First-principles data

- BaAg<sub>4</sub>Te<sub>3</sub> (space group Cmcm, #63), element: Te: r2SCAN+rVV10, harmonic ratio of the lowest phonon gap's upper edge to its lower (1 if there is no gap) by r2SCAN 1, zero-point energy by r2SCAN 15.0 meV per atom, vibrational entropy at 298 K by r2SCAN 420.0 J/(mol K), mean frequency of Te's vibrations by r2SCAN 97 cm⁻¹, mean force constant of Te by r2SCAN 85 N/m
- monazite-type CaSO4 (space group P21/c): r2SCAN, harmonic ratio of the lowest phonon gap's upper edge to its lower (1 if there is no gap) by r2SCAN 1.15, zero-point energy by r2SCAN 89.6 meV per atom, vibrational entropy at 298 K by r2SCAN 116.4 J/(mol K); vs expt.: CaSO4 (anhydrite, Cmcm): standard entropy = 106.5 J/(mol K) (298 K)